Calculated properties

Compound & Symmetry & Case & Method & Remark & Result \\
\hline
a-HfO1.71N0.19 on a WS2 monolayer substrate & - & - & dielectric-dependent PBE0 & a learned potential made the glass; this method failed its lab check & calculated insulator band gap 5.295 eV \\
YbZnGaAl2 & #107 & - & r2SCAN & - & plasma frequency 3.88 eV; rms electron group velocity at EF 5.60 ×10⁵ m/s; ρ0λ product 19.9 ×10⁻¹⁶ Ω m²; lowest Drude plasma frequency 2.42 eV; largest principal value of ωp 4.44 eV; product of bulk resistivity and mean free path (ρ0λ) along the optimal axis 15.7 ×10⁻¹⁶ Ω m² \\
Y2MgCu & P4/mmm & - & r2SCAN & - & E_form -0.15 eV per atom \\
W3Pt2N & #213 & - & r2SCAN & - & total DOS at the Fermi energy calculated with SOC 0.26 per eV per atom; E_coh with spin-orbit coupling 6.57 eV per atom \\
Sr2CuGaO3S & P4/nmm & Dy on Sr's site, site 2c at 0.25 0.25 0.18 & HSE06 & 4f levels left out & E(+/0) - E_VBM 2.04 eV; E_CBM - E(+/0) 0.02 eV \\
AlN & - & C_N–Zr_Al center & HSE06 & C_N–Zr_Al(+4) may not be converged & E_bind (energy released on pairing) for C_N (q = +3) + Zr_Al (q = +1) ⇌ (C_N-Zr_Al) (q = +4) -0.58 eV \\
Rb2AgNbS4 & Fddd & S vacancy & r²SCAN+rVV10 with HSE06 band edges & further charges may be stable & photoluminescence linewidth at 300 K for recombination of a conduction-band electron with the defect in charge state +1 0.46 eV \\
La2In2Sn & #12 & - & r2SCAN & - & solar energy absorption of an opaque layer 46 %; visible light transmittance of a 10 nm film 24 %; width of the hyperbolic region 0.00 eV; mean interband ε″ (800–2500 nm) 34 \\
TiZn2Si & #123 & - & r2SCAN & - & atomic volume 14.0 A^3/atom \\
AlB2-type NbB2 & #191 & - & r2SCAN & - & ε1 at 633 nm -13; optical dielectric constant (imaginary part, 633 nm) 20 \\
TiPt2S3Se3 & #8 & - & rev-vdW-DF2 & - & cell length a 12.43 Å; unit-cell edge length b 3.593 Å; c 8.649 Å; density ρ 6.940 g/cm3; nearest-neighbor distance averaged over all atoms 2.431 Å; lattice parameter β (conventional cell) 107.2 ° \\
Sr2CuF6 & #64 & - & r²SCAN+DMFT at 600 K, paramagnetic & - & highest DMFT-calculated instantaneous local moment along the quantization axis 0.98 μB; largest long-lived local moment along one axis in paramagnetic DMFT 0.94 μB \\
Y2Rh12Ge7 & #174 & - & r2SCAN & - & calculated band-gap energy 0.00 eV \\
LaPtZn & P-6m2 & - & r2SCAN & without LO-TO splitting & ω_max(Γ) 192 cm⁻¹ \\
Mg2CrNb2O8 & P21/c & - & r²SCAN+U & - & bulk elastic modulus 112 GPa \\
SrAg6In2 & #123 & - & r2SCAN & - & color coordinate L* 89; CIE 1976 a* coordinate 1; yellowness (b*) 3; C* 3 \\
Mn2RhGe & #123 & - & r2SCAN & - & E_form -0.35 eV per atom \\
LaZnInTe3 & #63 & - & r²SCAN+rVV10 & - & elastic modulus c11 57.5 GPa; elastic modulus c12 20.4 GPa; elastic modulus c13 9.6 GPa; elastic modulus c22 31.4 GPa; elastic modulus c23 12.0 GPa; elastic modulus c33 57.3 GPa \\
RbNaMg2Sb2 & P4mm & - & r2SCAN & - & effective mass of electrons 0.18 m_e \\
bilayer with ZrSeS on top of W0.75Mo0.25Se2 & - & - & r²SCAN+rVV10 & - & interlayer binding energy 15.62 meV Å⁻²; separation between the two sheets 3.396 Å; interfacial dipole shift 0.094 eV \\
CaCu2F6 & #139 & - & HSE06 & - & calculated lowest direct bandgap 4.05 eV \\
LaB2O4Cl & P-1 & electrons & r²SCAN + spin-orbit coupling & The electrons are so heavy that they may hop rather than move in bands, which the calculation assumes & thermopower S with 1e+18 carriers/cm³ at 300 K -874 μV/K; thermopower S with 1e+19 carriers/cm³ at 300 K -676 μV/K; thermopower S with 1e+20 carriers/cm³ at 300 K -478 μV/K; thermopower S with 1e+21 carriers/cm³ at 300 K -278 μV/K \\
TcRu & #187 & - & r2SCAN & - & imaginary part of the interband dielectric function at 0.5 eV 79; imaginary part of the interband dielectric function at 0.75 eV 44; imaginary part of the interband dielectric function at 1 eV 33; imaginary part of the interband dielectric function at 1.25 eV 36; imaginary part of the interband dielectric function at 1.5 eV 33; imaginary part of the interband dielectric function at 2 eV 49 \\
CaThBr6 & #12 & - & rVV10 & - & wavenumber of the lowest-lying optical phonon at the Brillouin zone centre (negative if imaginary) 25.87 cm⁻¹ \\
Hg2Zn2O2(SeO4)2·H2O & Pbcm & - & r2SCAN & - & energy above the convex hull 0.0 meV atom⁻¹; energy of cohesion 3.30 eV per atom; density ρ 6.06 g/cm3; formation energy per atom including spin-orbit coupling -0.936 eV per atom \\
TaNbMoCr & #216 & - & r2SCAN & - & electronic density of states at the Fermi level N(EF) 0.76 per eV per atom \\
Na2CaWF8 & #47 & - & r²SCAN+U & - & energy above the convex hull 32 meV atom⁻¹; density ρ 4.68 g/cm3 \\
YFe6Si6 & #191 & - & r2SCAN & - & occupation n_4d per Y atom 2.7; normalized first moment of the occupied Y 4d projected density of states about EF -3.64 eV; occupation n_3d per Fe atom 6.9; normalized first moment of the occupied Fe 3d projected density of states about EF -2.92 eV; occupation n_3p per Si atom 2.9; normalized first moment of the occupied Si 3p projected density of states about EF -4.30 eV \\
SrPdPt2O6 & Cmmm & - & SevenNet-0 (machine-learned potential) & - & wavenumber of the lowest-lying optical phonon at the Brillouin zone centre (negative if imaginary) 79.86 cm⁻¹ \\
Rb2PoI6 & I4/m & - & r²SCAN + spin-orbit coupling & - & spin splitting of the valence band 0.00 meV; spin-splitting parameter α of the valence band 0.00 eV Å; spin splitting of the conduction band 0.00 meV; spin-splitting parameter α of the conduction band 0.00 eV Å \\
Na2NiSi4O10 & #2 & - & r²SCAN+U & - & on-site magnetic moment m_Ni 1.71 μB \\
CaGe3Se6 & R3 & - & r2SCAN & - & elastic shear modulus 13 GPa; Young's modulus 32 GPa \\